Simulation summary

At the r2SCAN level, Ga$_5$PtMg [P4/mmm, No. 123] shows an electric field gradient V$_{zz}$ at Mg of -0.10 ×10²¹ V/m², an EFG asymmetry parameter η at the Mg site of 0.00, a magnitude of the Mg quadrupole coupling constant of 0.469 MHz and a highest-frequency Mg NQR line of 0.141 MHz.